Computed values

Q: What does DFT-PBEsol give for Y4AsN2Se (P2/m)?
A: The unit-cell volume is 147.4 Å³ and the number of formula units Z is 1.

Q: What does SCAN+rVV10 give for CsSrP (P4/nmm)?
A: The volume of the unit cell (6 atoms) is 230.1 Å³ and the volume per atom is 38.35 Å³.

Task: estimate the r2SCAN+rVV10 result for tetragonal Na5Te3 (I4/m, tetragonal).
Answer: unit-cell volume (32 atoms) 886.7 Å³

Task: estimate the DFT-PBEsol result for SrCaAuZn (Amm2).
Answer: volume of the conventional unit cell 217.5 Å³ and number of formula units Z 2

Task: estimate the DFT-PBE result for orthorhombic NaK3H4 (Pmmm, orthorhombic).
Answer: cell volume 167.0 Å³ and number of formula units Z 1

Q: What does r2SCAN+D4 give for monoclinic Se3Br2 (C2/m, monoclinic)?
A: The unit cell volume is 718.0 Å³, the number of atoms in the cell is 20 and the volume per atom is 35.90 Å³.

Task: estimate the rMS-RPBEl result for tetragonal Gd2MoO2 (I4/mmm, tetragonal).
Answer: unit-cell volume 199.1 Å³ and number of formula units Z 2

Q: What does DFT (r2SCAN) give for orthorhombic TiTcSi (Pnma, orthorhombic)?
A: The unit-cell volume (Z = 4) is 173.3 Å³.

Task: estimate the HSEsol result for triclinic CsSn3SiB7N7F11 (P1, triclinic).
Answer: cell volume V 908.4 Å³ and number of formula units Z 2

Q: What does DFT (LDA) give for orthorhombic PbO (Amm2, orthorhombic) (remark: doubtful: it relaxed to a cell whose proportions differ from the given one's by over 8%)?
A: The volume of the conventional unit cell is 255.6 Å³ and the number of atoms in the cell is 12.

Task: estimate the DFT (r2SCAN) result for cubic Nb2CrMn (Fm-3m, cubic).
Answer: unit cell volume (Z = 4) 230.9 Å³

Q: What does rigid-ion Morse (force field) give for orthorhombic BaTiO3 (remark: doubtful)?
A: The unit-cell volume (Z = 2) is 128.3 Å³.

Q: What does DFT-PBEsol give for orthorhombic IrNiSi2 (Pmn2_1, orthorhombic)?
A: The unit cell volume is 105.0 Å³, the number of atoms in the cell is 8 and the volume per atom is 13.12 Å³.

Task: estimate the DFT-PBE result for orthorhombic FeHf2O5 (Cmcm, orthorhombic).
Answer: volume of the conventional unit cell 439.4 Å³ and number of atoms in the cell 32

Q: What does MACE-MPA-0 (machine-learned potential) give for tetragonal CoPdSn4 (P4/mmm, tetragonal)?
A: The conventional cell volume (Z = 1) is 130.7 Å³.

Task: estimate the DFT (r2SCAN) result for triclinic Mn2VS4 (P-1, triclinic).
Answer: conventional cell volume (7 atoms) 122.4 Å³

Task: estimate the HSE06+D3(BJ) result for monoclinic Ga2S3 (C2/m, monoclinic).
Answer: volume of the conventional unit cell (Z = 4) 436.8 Å³ and volume per atom 21.84 Å³

Q: What does hybrid DFT (HSE06) give for monoclinic Ga4AlInAs2Sb4 (C2, monoclinic)?
A: The unit cell volume is 667.7 Å³ and the number of formula units Z is 2.

Q: What does rVV10 give for triclinic C10H12P2O4 (P-1, triclinic)?
A: The cell volume V is 292.0 Å³, the number of atoms in the cell is 28 and the volume per atom is 10.43 Å³.

Task: estimate the AM05 result for orthorhombic Sr2BiNbO6 (Amm2, orthorhombic).
Answer: volume of the unit cell (20 atoms) 463.1 Å³ and volume per atom 23.16 Å³

Q: What does hybrid DFT (HSE06) give for orthorhombic CuZn2AlTe4 (Fmm2, orthorhombic)?
A: The conventional cell volume is 909.6 Å³ and the number of formula units Z is 4.

Task: estimate the SevenNet-l3i5 (machine-learned potential) result for orthorhombic ZrMoSi (Pnma, orthorhombic).
Answer: volume of the conventional unit cell 204.5 Å³, number of formula units Z 4 and volume per atom 17.04 Å³

Q: What does PET-OMat-S (machine-learned potential) give for La2Zn3Cd (P-6m2)?
A: The cell volume is 145.5 Å³ and the number of formula units Z is 1.

Q: What does DFT-PBEsol give for Ti2Co3Ag2 (R3m)?
A: The volume of the conventional unit cell (hexagonal axes, Z = 3) is 289.8 Å³.